DFT results

Q: What does GGA-PBEsol give for L11 PdAg in R-3m?
A: The bulk resistivity × MFP, basal plane is 7.580 10⁻¹⁶ Ω m² and the ρλ figure of merit for c-axis transport is 13.32 10⁻¹⁶ Ω m².

Q: What does r²SCAN give for tetragonal TaRhNi₂ in P4/mmm?
A: The bulk resistivity × MFP, basal plane is 36.79 10⁻¹⁶ Ω m² and the ρλ figure of merit for c-axis transport is 36.67 10⁻¹⁶ Ω m².

Task: estimate the GGA-PBEsol result for trigonal TaW₄Ru in P3̄m1.
Answer: bulk resistivity × MFP, basal plane 11.24 10⁻¹⁶ Ω m², ρλ figure of merit for c-axis transport 7.507 10⁻¹⁶ Ω m², Poisson's ratio (Hill) 0.312, longitudinal wave speed cL in a polycrystal 5.146 km/s, polycrystalline shear wave velocity 2.691 km/s and Debye temperature (elastic) 358.6 K